Simulation summary

crystal & space group & case & functional & result \\
\hline
MgSnN$_2$ (magnesium tin nitride) & Pna2$_1$, #33 & - & TASK & calculated difference between the minimum direct gap and the fundamental gap with the TASK functional 0.00 eV \\
BaPdP$_2$ & Amm2, #38 & - & r2SCAN+rVV10 & electric field gradient (EFG) V$_{zz}$ at barium nuclei -1.49 ×10²¹ V/m²; asymmetry parameter η of the Ba EFG tensor 0.51; magnitude of C$_Q$(Ba) 8.51 MHz; highest-frequency Ba NQR line 4.43 MHz; electric field gradient (EFG) V$_{zz}$ at phosphorus nuclei -4.77 ×10²¹ V/m²; asymmetry parameter η of the P EFG tensor 0.64 \\
KNiPaS$_3$ & Cmcm, #63 & - & r2SCAN shifted to the HSE06 gap & refractive index n$_a$ at 589 nm 3.64; real part of the refractive index for E ∥ b at 589 nm 2.74; c-axis refractive index at 589 nm 4.31 \\
Na$_7$O$_3$(OH) & R3m, #160 & - & r2SCAN meta-GGA & calculated energy gap 2.2 eV \\
P-3m1 TiS$_2$(0001)/C2/c BeP$_2$(11-1) junction & - & - & r2SCAN+rVV10 with HSE06 band edges & valence band discontinuity ΔE$_v$ (positive if higher in TiS$_2$) 0.70 eV; conduction band discontinuity ΔE$_c$ (positive if higher in TiS$_2$) -0.23 eV \\
NaAlAs$_2$O$_7$ & P2$_1$/c, #14 & - & r2SCAN meta-GGA & electric field gradient (EFG) V$_{zz}$ at sodium nuclei -1.45 ×10²¹ V/m²; asymmetry parameter η of the Na EFG tensor 0.97; magnitude of C$_Q$(Na) 3.63 MHz; highest-frequency Na NQR line 2.08 MHz; electric field gradient (EFG) V$_{zz}$ at aluminum nuclei 0.64 ×10²¹ V/m²; asymmetry parameter η of the Al EFG tensor 0.71 \\
ordered MgSe$_{0.75}$S$_{0.25}$ & R3m, #160 & electron carriers & HSE06 + spin-orbit coupling & (PF/τ)_max (600 K, abs(S) ≥ 100 μV/K) 5.3 ×10¹⁰ W/(m K² s); (PF/τ)_max (900 K, abs(S) ≥ 100 μV/K) 11 ×10¹⁰ W/(m K² s) \\
Bi$_2$NiUO$_8$ & Cmmm, #65 & - & r2SCAN+U & electric field gradient (EFG) V$_{zz}$ at bismuth nuclei -15.9 ×10²¹ V/m²; asymmetry parameter η of the Bi EFG tensor 0.46; magnitude of C$_Q$(Bi) 162 MHz; highest-frequency Bi NQR line 26.6 MHz; electric field gradient (EFG) V$_{zz}$ at nickel nuclei -7.36 ×10²¹ V/m²; asymmetry parameter η of the Ni EFG tensor 0.34 \\
C13H14AgBF4N2S2 & P-1 & - & r2SCAN+rVV10 & E above hull 185 meV/atom; cohesive energy E$_c$ 4.82 eV atom⁻¹; volumetric mass density 2.04 g/cm^3 \\
Mn$_3$CrS$_6$ & R-3, #148 & 600 K & r2SCAN meta-GGA & frequency ω at which the normalized cumulative κ$_L$ of 100 nm grains reaches 50% 66 cm⁻¹; frequency ω at which the normalized cumulative κ$_L$ of 100 nm grains reaches 90% 186 cm⁻¹ \\
RbScTe$_2$ & R-3m, #166 & - & DFT-LDA & calculated energy gap 0.7 eV \\
Cu$_2$ZrIn & Fm-3m, #225 & (111) surface, Cu termination above In & r2SCAN meta-GGA & E$_{vac}$ − E$_F$ 3.6 eV \\